Mo2 S1 Se3 in No. 31 by MACE-MPA-0+D3(BJ) (machine-learned potential) → volume of the conventional unit cell (12 atoms) 236.7 Å³, volume per atom 19.73 Å³
Ba1 S8 Sn7 in No. 8 by DFT (r2SCAN) → volume of the unit cell (Z = 2) 855.0 Å³
As2 B1 In1 in No. 156 by PET-OMat-S (machine-learned potential) → unit cell volume (Z = 1) 84.07 Å³
Cd1 Mg2 S3 in No. 164 by DFT (r2SCAN) → volume of the conventional unit cell (Z = 2) 221.9 Å³
hexagonal tungsten disilicide in No. 180 by CHGNet 0.3.0 (machine-learned potential) → cell volume V (Z = 3) 122.5 Å³
Cu3Au-type Mg$_3$In by DFT (r2SCAN) → unit cell volume 88.44 Å³, number of formula units Z 1
Ge1 S2 Sn4 Te3 in No. 139 by HSEsol → conventional cell volume 542.1 Å³, number of formula units Z 2
Be1 Pt1 Th1 in No. 198 by DFT (r2SCAN) → cell volume (Z = 4) 238.4 Å³, volume per atom 19.87 Å³
In4 Mg2 Ti1 in No. 65 by DFT (PBEsol) → cell volume V (14 atoms) 301.8 Å³
As1 Ga2 In1 P2 in No. 44 by DFT (PBEsol) → unit cell volume (12 atoms) 275.0 Å³
zinc-blende boron phosphide in No. 216 by DFT-LDA → cell volume V (8 atoms) 90.54 Å³
Nb1 Se4 W1 in No. 187 by GFN1-xTB (tight binding) (remark: doubtful: it relaxed to a cell whose proportions differ from the given one's by over 8%) → unit-cell volume (6 atoms) 109.9 Å³
C1 Si5 Ti8 in No. 82 by r2SCAN+D3(BJ) → conventional cell volume (28 atoms) 404.6 Å³
Hg5 Se1 Te4 in No. 44 by DFT (PBEsol) → unit-cell volume (20 atoms) 665.7 Å³
Ir2 O8 Ru1 W1 in No. 47 by SevenNet-l3i5 (machine-learned potential) → unit cell volume (Z = 1) 135.4 Å³
InGaS2 in P-3m1 by PBE+D3(BJ) → conventional cell volume 381.1 Å³, number of atoms in the cell 16
bct triiron boride by DFT (r2SCAN) → unit cell volume (32 atoms) 314.6 Å³
AuSn3 in Pm-3m by PET-OMAD-S (machine-learned potential) → conventional cell volume (Z = 1) 94.68 Å³
Ag1 Cu1 S3 Zr1 in No. 63 by DFT (r2SCAN) → unit cell volume 447.4 Å³, number of atoms in the cell 24
Bi1 Sb1 Te3 in No. 10 by r2SCAN+rVV10 → unit cell volume 340.0 Å³, number of formula units Z 2
F6 In1 K1 Rb2 in No. 9 by DFT (r2SCAN) → unit cell volume 832.4 Å³, number of formula units Z 4
K3B6O10Br in R3m by B3LYP → cell volume (hexagonal axes, Z = 3) 811.8 Å³
Ba1 Cu1 O5 Tm2 in No. 62 by revPBE+D3 → unit cell volume 476.3 Å³, number of formula units Z 4
H3 Li1 S2 in No. 12 by r2SCAN+rVV10 → cell volume V (Z = 4) 391.4 Å³